Computed values

compound	space group	method	remark	barrier to splitting gaseous H2O in r2SCAN [eV]
AuGd(010) surface	Cmcm	r2SCAN meta-GGA	on (010), with the saddle 0.77 eV below the gas	0.00
BGe2Ru3Zr3(11-21) surface	P-62m	r2SCAN meta-GGA	on the RuB side of (11−21), with the saddle 0.67 eV below the gas	0.00